DFT results

When hexagonal Al6 Ga2 Rh1 [P-62m, no. 189] is calculated with r2SCAN meta-GGA, the volume of the unit cell (9 atoms) is 146.0 Å³.
When tetragonal Al5 Mn3 [I4/mmm, no. 139] is calculated with r2SCAN meta-GGA, the volume of the unit cell is 225.4 Å³ and the number of formula units Z is 2.
We ran DFT (PBEsol) on CdSnAsP [P1] and found that its volume of the unit cell (Z = 4) is 423.7 Å³ and its volume per atom is 26.48 Å³.
When K2WCl4 [P4/mmm] is calculated with r²SCAN+U, the volume of the unit cell (7 atoms) is 209.6 Å³.